First-principles data

* FeTiO3 (space group P-1), transition: Néel: r2SCAN+U fit to orders mean-field Néel temperature T_N from energy mapping 68 K, θCW (fit to energies of magnetic configurations) 44 K, width of the magnon spectrum from mapping the energies of magnetic orders onto a spin model 16 meV, spin-wave speed c from a spin model fitted to the energies of magnetic orderings 1.3 km s⁻¹; vs experiment: FeTiO3 (ilmenite, R-3): Curie-Weiss temperature = 17 K
* BaCoO2 (space group P3121), transition: Néel: r2SCAN+U fit to orders mean-field Néel temperature T_N from energy mapping 281 K, θCW (fit to energies of magnetic configurations) -302 K, width of the magnon spectrum from mapping the energies of magnetic orders onto a spin model 48 meV, spin-wave speed c from a spin model fitted to the energies of magnetic orderings 16.3 km s⁻¹